Computed values

We ran r2SCAN+U on trigonal Ni2PdF6 (P-31m, trigonal) and found that its vibrational free energy (50 K) is 51 meV/atom, its vibrational free energy (100 K) is 50 meV/atom, its vibrational free energy (200 K) is 39 meV/atom, its vibrational free energy (298 K) is 19 meV/atom, its vibrational free energy (600 K) is -80 meV/atom and its vibrational free energy (1000 K) is -269 meV/atom.